| Formula | Symmetry | Functional | Result |
|---|---|---|---|
| BaCaF₄ | R-3m, #166 | GGA-PBEsol | cell volume V (hexagonal axes) 296.3 Å³; number of formula units Z 3; volume per atom 16.46 Å³ |
| Bi2CoO4 | Fddd | r2SCAN meta-GGA | unit cell volume (56 atoms) 851.8 Å³ |
| NaTlS | P3m1, #156 | PBEsol+D3 | cell volume V 77.32 Å³; number of formula units Z 1 |
| SnGeC | C2/m, #12 | r2SCAN meta-GGA | cell volume 1623 Å³; number of atoms in the cell 72; volume per atom 22.54 Å³ |
| Zr₃Fe₂Cu | P4/mmm, #123 | N12 | cell volume (Z = 1) 95.77 Å³ |
| CeRhIn₅ | P4/mmm, #123 | HSEsol | cell volume (7 atoms) 160.1 Å³ |
| CsLaTe2 | R-3m | r2SCAN meta-GGA | unit cell volume (hexagonal axes) 527.2 Å³; number of formula units Z 3 |
| Ti6InSn | P-6m2 | r2SCAN meta-GGA | unit cell volume (Z = 1) 143.2 Å³ |
| CsBaF₃ | Cmcm, #63 | r2SCAN meta-GGA | cell volume V 483.6 Å³; number of formula units Z 4; volume per atom 24.18 Å³ |
| K₄CdZnSn₂ | C2/m, #12 | DFT-LDA | volume of the conventional unit cell 524.8 Å³; number of formula units Z 2; volume per atom 32.80 Å³ |
| CaPdCl4 | I4/mcm | GGA-PBEsol | unit-cell volume (24 atoms) 541.7 Å³ |
| RuTa3O8 | R-3 | r2SCAN meta-GGA | unit cell volume (hexagonal axes, Z = 3) 379.7 Å³ |
| TiSiO₄ | Pmma, #51 | rigid-ion Morse (force field) | unit-cell volume 239.8 Å³; number of atoms in the cell 12 |
| ThRu2 | Fd-3m | DFT-LDA | unit cell volume 426.5 Å³; number of atoms in the cell 24 |
| V₅Mo | P4/mmm, #123 | r2SCAN+SOC | cell volume 81.68 Å³; number of formula units Z 1 |
| Ga4AlP4As | Cm | PET-OMat-S+D3(BJ) (machine-learned potential) | volume of the conventional unit cell 413.7 Å³; number of formula units Z 2; volume per atom 20.68 Å³ |
| hcp Ni | - | MEAM (force field) | volume of the unit cell 21.87 Å³; number of atoms in the cell 2; volume per atom 10.93 Å³ |
| Ru₂RhAg | Pmmm, #47 | PET-OMAD-S (machine-learned potential) | unit cell volume 56.87 Å³; number of atoms in the cell 4 |
| TiTaCu₂ | Fm-3m, #225 | PET-MAD-S 1.6 (machine-learned potential) | volume of the conventional unit cell (Z = 4) 232.9 Å³ |
| CuInW₂O₈ | C2/c, #15 | r2SCAN+D3(BJ) | unit cell volume 549.8 Å³; number of atoms in the cell 48 |
| CoNi₂Cu | R3m, #160 | GGA-PBE | unit cell volume (hexagonal axes) 133.5 Å³; number of atoms in the cell 12 |
| MgMn₂Cu₁₃Sn₁₁ | C2, #5 | GGA-PBE | conventional cell volume 973.6 Å³; number of atoms in the cell 54; volume per atom 18.03 Å³ |
| CdBeTe2 | I-42d | r2SCAN meta-GGA | cell volume 450.9 Å³; number of atoms in the cell 16 |
| YbFe2O4 | C2/m | r2SCAN+U | unit cell volume 173.5 Å³; number of formula units Z 2 |
| ordered Mg₀.₅Zn₀.₅O | P3m1, #156 | vdW-DF-cx | unit cell volume (12 atoms) 115.5 Å³ |
| PaTcBN | P4/nmm, #129 | r2SCAN meta-GGA | volume of the unit cell (8 atoms) 103.8 Å³; volume per atom 12.97 Å³ |
| Ba2Au2Ag2Sn3Ge | C2 | PET-OMat-S (machine-learned potential) | volume of the conventional unit cell 531.4 Å³; number of atoms in the cell 20 |
| Ir₂CuMg | Cmm2, #35 | PET-OMAD-S (machine-learned potential) | unit cell volume 113.3 Å³; number of atoms in the cell 8; volume per atom 14.17 Å³ |
| RbHfO₃ | Pm-3m, #221 | r2SCAN meta-GGA | unit cell volume (Z = 1) 73.75 Å³ |
| BaHfSb₂O₈ | C2/m, #12 | SevenNet-0+D3(BJ) (machine-learned potential) | volume of the unit cell (Z = 2) 407.8 Å³; volume per atom 16.99 Å³ |
| h-BN | P63/mmc | DFT-LDA | cell volume V (Z = 2) 34.18 Å³ |
| CdCu₂SiS₄ | Pmn2₁, #31 | SevenNet-l3i5 (machine-learned potential) | unit cell volume 312.7 Å³; number of atoms in the cell 16 |